First-principles data

Task: estimate the PBEsol result for Ir₂RhCu (I4̄m2).
Answer: bulk modulus 307 GPa

Task: estimate the r2SCAN result for TiPd₂Cu₂ (C2/m).
Answer: permittivity at 633 nm (ε1) 3.2 and permittivity at 633 nm (ε2) 25

Q: What does r2SCAN+rVV10 give for FeOTe (Pmma)?
A: The field gradient Vzz (Fe) is 1.55 ×10²¹ V/m², the field gradient's asymmetry (Fe) is 0.91, the field gradient Vzz (O) is -4.79 ×10²¹ V/m², the field gradient's asymmetry (O) is 0.01, the quadrupole coupling size (O) is 2.97 MHz and the highest NQR line (O) is 0.890 MHz.

Task: estimate the r2SCAN result for BiZn2VO6 (P-1).
Answer: elastic constant (C45) 2.7 GPa, elastic constant (C46) 0.0 GPa and elastic constant (C56) -3.6 GPa

Q: What does HSE06 give for S on O's site in amorphous SrTiO3 (mean over sites) (remark: this method missed its lab check; a learned potential made the glass; only 1 of 6 sites gave a value)?
A: The vertical level above valence band (charge 0 to -1) is 5.18 eV and the vertical level below conduction band (charge 0 to -1) is -0.21 eV.

Q: What does r2SCAN+SOC give for a neutral Ge vacancy (5-fold site) in Sr2MgRh4Ge3 (P-4m2) (30-atom cell)?
A: The density of states within about 0.4 eV of the Fermi level is 0.400 states/eV per atom.

Task: estimate the r2SCAN + spin-orbit coupling result for free carriers (electrons) in ScZrTaO₆ (P4₂nm).
Answer: highest power factor over relaxation time (300 K) 21 ×10¹⁰ W/(m K² s), highest power factor over relaxation time (600 K) 39 ×10¹⁰ W/(m K² s) and highest power factor over relaxation time (900 K) 47 ×10¹⁰ W/(m K² s)

Task: estimate the r2SCAN+rVV10 result for melt-quenched amorphous SiCaAlOxNy (Si:Ca:Al = 70:24:6, O:N = 32:68) (remark: a learned potential made the glass).
Answer: density 2.88 g/cm³

Task: estimate the r2SCAN+rVV10 result for a L10 NbIr(101)/rock-salt MgO(100) junction (remark: this method failed a lab check: work of separation).
Answer: work of separation 1.65 J/m²

Q: What does r2SCAN give for LaYPd₂ (P2₁/m)?
A: The permittivity at 633 nm (ε1) is 0.14 and the permittivity at 633 nm (ε2) is 16.

Q: What does PBEsol give for Ni₄Pt₃ (Immm)?
A: The phonon-limited resistivity at 300 K is 4.5 μΩ cm.

Task: estimate the r2SCAN result for the (100) surface of ScRuPdGa (F-43m) (ending in half a plane of RuPd over ScGa).
Answer: outer atoms move out from slab middle (Ru) -0.28 Å and outer atoms move out from slab middle (Pd) -0.23 Å